First-principles data

Formula, Symmetry, Method, Remark, Result
Na₃B₂H₈, R-3m, r2SCAN+rVV10, -, magnetic moment 0.00 μB/formula unit
AuLi₃Se₂, R-3c, r2SCAN+rVV10, -, magnetic moment 0.00 μB/formula unit
Sc4O4S3, Amm2, r2SCAN+rVV10, -, magnetic moment 0.00 μB per formula unit
L10 CoNi, P4/mmm, r2SCAN meta-GGA, -, total spin moment 2.54 μB per formula unit
CrAg3Te4, P-43m, BLYP, another spin order may be lower, net moment per formula unit 1.23 μB
Fe₃O₂F₄, Amm2, r2SCAN+U, -, magnetic moment 1.00 μB per formula unit
Zr₉Na₂O₆N₆, C2/m, r2SCAN meta-GGA, -, magnetic moment per formula unit 0.00 μB
KNaGdNbO5, P4/nmm, r2SCAN meta-GGA, -, magnetic moment 7.00 μB per formula unit
Mn2Ag4GaPb, R-3m, SCAN, another spin order may be lower, magnetic moment per formula unit 8.78 μB
ScCrCu₂O₄, C2/m, DFT (PBEsol), -, magnetic moment 0.00 μB per formula unit
NaMoTl2F6, Fm-3m, mBJ, -, total magnetic moment 3.0 μB per formula unit
PaCaRb₂Te₄, P2/m, r2SCAN+rVV10, -, total magnetic moment 0.00 μB per formula unit
PtScP, P6₃mc, r2SCAN+rVV10, -, total magnetic moment 0.00 μB per formula unit
Ti₁₆Sr₁₆O₄₇S, Fmm2, r2SCAN meta-GGA, -, magnetic moment 0.00 μB per formula unit
Ga₂Mn, P4/mmm, DFT (PBEsol), -, total spin moment 0.00 μB per formula unit
Hf3VFe4, P4/mmm, PBEsol+SOC, -, total spin moment 0.98 μB per formula unit